DFT results

r²SCAN with HSE06 band edges gives the point defect W_{Sb} in Ca2ScSbO6 (space group P2_1/c) (remark: further charges may be stable) a d_FC (hole capture, initial charge state 0) of 1.01 eV, a ⟨ħω⟩ (h⁺ capture, initial q = 0) of 89 meV, a Huang–Rhys factor (lower bound) for hole capture in the 0 charge state of 11.3, a PL band maximum ħω_max for radiative capture of a VBM hole in charge state 0 of 3.22 eV and an emission FWHM at 300 K for hole capture in charge state 0 of 0.73 eV. r²SCAN with HSE06 band edges gives Ti vacancy in Ti3W(PO4)6 (space group R3) (site 3a at 0 0 0.22) (remark: further charges may be stable) a d_FC (hole capture, initial charge state -2) of 0.58 eV, a ⟨ħω⟩ (h⁺ capture, initial q = -2) of 89 meV and a Huang–Rhys factor (lower bound) for hole capture in the -2 charge state of 6.6.